DFT results

formula; space group; theory; remark; result
Hf2TaMn3; R-3m; r²SCAN+SOC; another spin order may be lower; magnetic moment per formula unit 4.10 μB
CFe2O5; Cc, no. 9; PBE; -; net moment 0.00 μB/formula unit
FePt3V2; C2/m, no. 12; r²SCAN; -; total spin moment per formula unit 0.00 μB
lacunar spinel GaMo4S8; F-43m, no. 216; PBE; -; magnetic moment 1.00 μB per formula unit
Cs2P3; R-3c, no. 167; r²SCAN+rVV10; -; total spin moment 0.00 μB/formula unit
CuNi3; P63/mmc, no. 194; r²SCAN; -; magnetic moment 1.7 μB/formula unit
Pt2RbRhSe6; P-31m, no. 162; r²SCAN+rVV10; -; net moment per formula unit 0.00 μB
Sc3MnPd4; P4/mmm; PBEsol; another spin order may be lower; net moment per formula unit 2.99 μB
Br6CsMnY; P312, no. 149; PBEsol; -; total magnetic moment per formula unit 5.00 μB
ErOF; R-3m; r²SCAN+D3(BJ); other calculations of this phase find no net moment; total magnetic moment 3.0 μB/formula unit
AgSc2Zr; Fm-3m, no. 225; r²SCAN; -; magnetic moment per formula unit 3.2 μB
MgO3Si; R3c, no. 161; r²SCAN; -; net magnetic moment per formula unit 0.00 μB